With r2SCAN+SOC, we obtain for tetragonal CsK2TeF (space group P4/mmm) a hole-band spin splitting of 0.00 meV, a linear-in-k valence-band spin-splitting parameter of 0.00 eV Å, a spin splitting of the conduction band of 0.00 meV and a CB spin-splitting coefficient α of 0.00 eV Å.
With DFT-PBEsol, we obtain for cubic Ba2RuInO6 (space group Fm-3m) (remark: not the ground state) a G_H of 81.29 GPa, a Young's modulus (Voigt–Reuss–Hill average) of 207.5 GPa, a C11 of 278.1 GPa, a C12 of 92.66 GPa, a C44 of 74.45 GPa and a largest single-site spin moment (m_max) of 1.616 μB.
With r2SCAN+rVV10 shifted to the HSE06 gap, we obtain for Na3BaSr2Sb3 (space group Amm2) a calculated E_onset − E_g of 0.11 eV, a direct absorption edge (α = 10 μm⁻¹) of 2.22 eV, an α_dir(589 nm) of 6.1 per μm and an ideal solar cell efficiency η (thickness L = 0.5 μm, direct absorption) of 26.8 %.
With r2SCAN+rVV10, we obtain for cubic SrSe (100) covered by face-centered cubic Ac (100) (remark: this method failed a lab check: work of separation) a work of separation W_sep of 0.643 J/m2.
With r2SCAN+rVV10 with HSE06 band edges, we obtain for trigonal Hf2N2S (01-11) grown on orthorhombic Ba2PdF6 (111) a valence band offset E_v(Hf2N2S) − E_v(Ba2PdF6) of 2.64 eV and a conduction band offset E_c(Hf2N2S) − E_c(Ba2PdF6) of 0.36 eV.
Calculations on Mo0.75W0.25S2 on MoSi2N4 with r2SCAN+rVV10 with HSE06 band edges (remark: this method failed a lab check: barrier for holes) yield a valence band offset E_v(MoSi2N4) − E_v(Mo0.75W0.25S2) of 0.179 eV.
With r2SCAN+rVV10, we obtain for CaAs2P (space group P-1) a density of 4.17 g/cm^3, an energy above the convex hull of competing phases of 5 meV/atom and a cohesive energy (E_coh) of 3.69 eV atom⁻¹.
With vdW-DF3-opt1, we obtain for rhombohedral CaAgSeI (space group R-3m) a m_h* (harmonic average over directions) of 0.839 m₀.
With r2SCAN+rVV10, we obtain for Fm-3m NbN(100) on P63/mmc YCuO2(11-22) (remark: this method failed a lab check: work of separation) a work of separation W_sep of 1.48 J/m2.
With MGGAC, we obtain for rhombohedral Ta3WB3 (space group R3m) (at a pressure of 3 GPa) a density of states within about 0.2 eV of the Fermi energy of 0.370 states/eV per atom.
Calculations on orthorhombic Ti3TaC4 (space group Cmmm) with DFT-r2SCAN yield an average Bader volume per Ti atom of 7.8 Å3, an average Bader volume per Ta atom of 10.4 Å3 and an average Bader volume per C atom of 12.3 Å3.
With DFT-r2SCAN, we obtain for a (110) slab of cubic Fe2MnSi (space group Fm-3m) (Fe2MnSi termination above Fe2MnSi) a workfunction of 4.71 eV.
With r2SCAN+rVV10, we obtain for trigonal Rb3PbSn2Cl9 (space group P-3m1) a valence-band separation E_v1 − E_v2 of 2.99 eV.
With DFT-r2SCAN, we obtain for cubic Y4CoGa12 (space group Im-3m) a real part of the dielectric function at 633 nm of -1.1 and an ε_2 at 633 nm of 29.
Calculations on As_Se in orthorhombic CoPSe (space group Pbca) (optimal growth conditions for forming the defect) with r2SCAN with HSE06 band edges yield a ΔE_f(q = 0) with the Fermi energy at the VBM of 1.04 eV and a ΔE_f(q = -1) with the Fermi energy at the VBM of 1.06 eV.
Calculations on a (111) slab of orthorhombic MoO2 (space group Pnma) with DFT-r2SCAN yield a surface energy of 1.23 J/m2.
Calculations on LaMgB (space group Cmcm) with DFT-r2SCAN yield a real part of the dielectric function at 633 nm of -8.3 and an ε_2 at 633 nm of 15.
Calculations on monoclinic GeSb2Se6 (space group C2/m) with r2SCAN+rVV10 yield a density of 5.67 g/cm^3, an energy above the convex hull of competing phases of 92 meV/atom, a cohesive energy (E_coh) of 3.04 eV atom⁻¹ and a DOS at the Fermi level of 0.05 per eV per atom.
With DFT-r2SCAN, we obtain for Tm3Cu4Sn4 (space group C2/m) an elastic modulus c46 of 0.6 GPa.
Calculations on trigonal HgTe5 (space group P3221) with DFT-r2SCAN yield a mean atomic volume of 35.2 Å3/atom.
With DFT-HSE06, we obtain for monoclinic Ca4TeSe3 (space group P2/c) a calculated bandgap energy of 2.64 eV.
With DFT-HSE06, we obtain for neutral V_La (site 2 of 2) in trigonal La3FeAl2O9 (space group P-3m1) (cell size N_atoms = 45) (remark: doubtful) a calculated largest E_g near the Fermi energy of 2.395 eV.
Calculations on monoclinic MgV2O6 (space group C2/m) with DFT-r2SCAN yield an electron polaron coupling constant α of 4.51, an electron polaron stabilization energy of 355 meV, a hole Fröhlich coupling constant of 4.88, a hole polaron stabilization energy of 389 meV and an average longitudinal optical (LO) phonon energy of 75 meV.
With DFT-r2SCAN, we obtain for hexagonal YScCTe (space group P-6m2) a plasma frequency of 1.99 eV, a Fermi velocity v_F (rms) of 4.73 ×10⁵ m/s, a product of resistivity and mean free path of 63.1 ×10⁻¹⁶ Ω m², a minimum unscreened plasma frequency of 1.03 eV, a maximum plasma energy ħω_p of 2.32 eV and a product of bulk resistivity and mean free path (ρ_0λ) along the optimal axis of 46.8 ×10⁻¹⁶ Ω m².
With r2SCAN+rVV10, we obtain for a-Si63N27C10 (ρ = 2.537 g/cm³) (remark: a learned potential made the glass; this method failed its lab check; its conductivities tend to be low) a κ_AF(100 K) of 0.419 W/(m K), a κ_AF(150 K) of 0.608 W/(m K), a κ_AF(200 K) of 0.730 W/(m K), a κ_AF(250 K) of 0.810 W/(m K), a κ_AF(400 K) of 0.927 W/(m K) and a κ_AF(500 K) of 0.961 W/(m K).
Calculations on tetragonal Mg4AuGe (space group P4/mmm) with DFT-r2SCAN yield a nearest-neighbour Mg–Au distance of 2.76 Å and a nearest-neighbour Mg–Ge distance of 2.77 Å.
With DFT-r2SCAN, we obtain for monoclinic Na3Zn2PdO6 (space group C2/m) a principal EFG component V_zz at the Zn site of 2.33 ×10²¹ V/m², a Zn quadrupolar asymmetry parameter η_Q of 0.01, an absolute value of the nuclear quadrupole coupling constant of zinc of 6.88 MHz and a Zn NQR frequency ν_NQR (highest line) of 2.06 MHz.
With r2SCAN+rVV10 with HSE06 band edges, we obtain for hexagonal GaN (11-20) grown on cubic ZnS (100) a valence band offset E_v(GaN) − E_v(ZnS) of 0.265 eV and a conduction band offset E_c(GaN) − E_c(ZnS) of 0.0604 eV.
Calculations on CsCl-type YPd with rSCAN yield a density of states within about 0.2 eV of the Fermi energy of 0.556 states/eV per atom and a Fermi velocity averaged over the Fermi surface of 7.854 10⁵ m/s.
Calculations on tetragonal Li2Nb3O3 (space group I4/mmm) with DFT-r2SCAN yield a net spin moment of 0.00 μB/atom.
With DFT-r2SCAN, we obtain for tetragonal NbV5Mo4 (space group P4/mmm) a real part of the dielectric function at 633 nm of -0.69 and an ε_2 at 633 nm of 29.
With mBEEF, we obtain for Zr_Y in tetragonal Y2MnS4 (space group I41/amd) (substituted fraction x = 1/8) (remark: doubtful: the moment doesn't fit the electron count, so bands are partly filled on this k-mesh) a net spin magnetization integrated over the cell of 19.1 μB and a largest single-site spin moment (m_max) of 4.445 μB.